| Crystal | Symmetry | Functional | Remark | Result |
|---|---|---|---|---|
| ordered Al₀.₅In₀.₅Sb | P3m1, trigonal | MACE-MPA-0 (machine-learned potential) | - | cell volume V (12 atoms) 366.2 Å³ |
| cerium platinum silicide (CePt₃Si) | P4mm, tetragonal | r²SCAN | - | cell volume V 91.75 Å³; number of formula units Z 1 |
| nickel cobalt sulfide (NiCo₂S₄) | Fd3̄m, cubic | r²SCAN | - | cell volume V 803.1 Å³; number of formula units Z 8; volume per atom 14.34 Å³ |
| nickel palladium selenide (NiPd₃Se₆) | R3, rhombohedral | r²SCAN | - | cell volume V (hexagonal axes, 30 atoms) 590.1 Å³; volume per atom 19.67 Å³ |
| magnesium zinc selenide (Mg₄ZnSe₅) | P2₁, monoclinic | r2SCAN+rVV10 | - | cell volume V 506.2 Å³; number of formula units Z 2 |
| Li₅CuO₂Te | P4/mmm, tetragonal | GGA-PBEsol | - | cell volume V (Z = 1) 128.6 Å³ |
| ordered PbSe₀.₂₅S₀.₇₅ | Pm3̄m, cubic | GGA-PBE | - | cell volume V (8 atoms) 223.5 Å³ |
| Cd₃MnS₃Se | P4/mmm, tetragonal | TM | not the ground state | cell volume V (8 atoms) 160.3 Å³ |
| scandium zirconium cobalt germanide (ScZrCoGe₄) | Cmcm, orthorhombic | GGA-PBE | - | cell volume V (28 atoms) 483.6 Å³ |
| Mo | - | SevenNet-0 (machine-learned potential) | - | cell volume V (2 atoms) 31.78 Å³ |
| Zn₂AlO₂N | Cmc2₁, orthorhombic | r²SCAN | - | cell volume V (24 atoms) 271.0 Å³ |
| Mn2Au3Sb3 | Imm2 | r2SCAN+rVV10 | - | cell volume V 374.6 Å³; number of formula units Z 2 |